Sr2CaPd3As4 (P-4m2)
functional: r2SCAN meta-GGA
colour CIELAB (L*): 63
colour CIELAB (a*): 9
colour CIELAB (b*): 5
colour CIELAB (C*): 10